DFT results

[GGA-PBEsol] Cr5Ta [P6/mmm]: lowest zone-center optical phonon frequency (negative if imaginary) = 86.32 1/cm
[GGA-PBEsol] MgZn4O5 [I4/mmm], (100) biaxial strain, ε = +1.5%: lowest zone-center optical phonon frequency (negative if imaginary) = 88.01 1/cm, average lattice thermal conductivity at room temperature = 7.601 W/m-K, κph(300 K) perpendicular to the c axis = 8.143 W/m-K, isotopically pure lattice thermal conductivity κ_pure at room temperature, averaged over x, y and z = 7.668 W/m-K
[r²SCAN+D3(BJ)] α-Bi2SeO5 [Aem2], -0.8% uniaxial strain along [001]: lowest zone-center optical phonon frequency (negative if imaginary) = 19.44 1/cm
[GGA-PBEsol] GePb4C4Sn [I-4]: lowest zone-center optical phonon frequency (negative if imaginary) = 60.56 1/cm
[GGA-PBEsol] Ba3Sr3As2PBr3 [Cm], +3.6% equibiaxial strain in (010), other strain components zero: lowest zone-center optical phonon frequency (negative if imaginary) = 40.86 1/cm, mean high-frequency relative permittivity = 5.742, static refractive index n(0) averaged over directions = 2.396
[r²SCAN] LiCuAl2Te4 [I-4]: lowest zone-center optical phonon frequency (negative if imaginary) = 57.14 1/cm, mean high-frequency relative permittivity = 7.030, static refractive index n(0) averaged over directions = 2.651, birefringence Δn (ne − no) = -0.002
[SevenNet-l3i5+D3(BJ) (machine-learned potential)] MgBi2Te4 [R-3m]: lowest zone-center optical phonon frequency (negative if imaginary) = 32.09 1/cm
[HSE] MgCd3S4 [P3m1]: lowest zone-center optical phonon frequency (negative if imaginary) = 37.55 1/cm
[GGA-PBEsol] Ag2CdSiS4 [Pmn2_1], (010) biaxial strain, ε = -1.2%: lowest zone-center optical phonon frequency (negative if imaginary) = 31.69 1/cm
[HSE03] FeCu2Al4 [I4/mmm]: lowest zone-center optical phonon frequency (negative if imaginary) = 122.4 1/cm
[GGA-PBEsol] CO2 [C2], -3% biaxial strain in the (001) plane: lowest zone-center optical phonon frequency (negative if imaginary) = 154.9 1/cm, mean high-frequency relative permittivity = 2.814, static refractive index n(0) averaged over directions = 1.677; vs lab value: unstrained CO2 (cubic): refractive index 1.4 (at 589 nm, solid CO2)
[PET-OMat-S (machine-learned potential)] Ba4Pt2ZnCuSb4 [Imm2]: lowest zone-center optical phonon frequency (negative if imaginary) = 33.70 1/cm